Task: estimate the optB86b-vdW result for SnPt2S2Se4 [No. 5] (remark: doubtful).
Answer: electron effective mass 0.68 mₑ

Q: What does DFT (r2SCAN) give for scheelite-type barium tungstate [No. 88] (remark: doubtful)?
A: The electron effective mass is 1.72 mₑ.

Q: What does DFT (r2SCAN) give for Tl3Mg2SnF9 [No. 164]?
A: The electron effective mass is 1.00 mₑ.

Q: What does r2SCAN+rVV10 give for RbHoSnTe3 [No. 11]?
A: The electron effective mass is 0.36 mₑ.

Task: estimate the r2SCAN+D3(BJ) result for GaBNAs [No. 187].
Answer: electron effective mass 0.10 mₑ

Task: estimate the DFT (r2SCAN) result for AgCuF3 [No. 139].
Answer: electron effective mass 1.90 mₑ

Task: estimate the r2SCAN+rVV10 result for NaLi3Pa2Te6 [C2/m].
Answer: electron effective mass 3.60 mₑ

Task: estimate the r2SCAN+D3(BJ)-ATM result for LuSbO4 [No. 88].
Answer: electron effective mass 0.37 mₑ

Task: estimate the r2SCAN+U+rVV10 result for Cs2MnVBr6 [No. 225].
Answer: electron effective mass 0.69 mₑ

Task: estimate the rev-vdW-DF2 result for ordered SnS0.25Se0.75 [No. 6].
Answer: electron effective mass 0.21 mₑ

Q: What does DFT (r2SCAN) give for In3VO4 [No. 44] (remark: doubtful)?
A: The electron effective mass is 0.76 mₑ.

Task: estimate the r2SCAN+rVV10 result for C9H5N3 [No. 14].
Answer: electron effective mass 8.00 mₑ

Task: estimate the r2SCAN+rVV10 result for CsSrAsBr6 [No. 149].
Answer: electron effective mass 1.80 mₑ

Q: What does r2SCAN+rVV10 give for InAlTeO6 [No. 163]?
A: The electron effective mass is 0.31 mₑ.

Task: estimate the r2SCAN+rVV10 result for ordered BaTe0.2Se0.8 [No. 71].
Answer: electron effective mass 0.43 mₑ

Task: estimate the r2SCAN+rVV10 result for K3Ta2S11 [No. 15].
Answer: electron effective mass 5.90 mₑ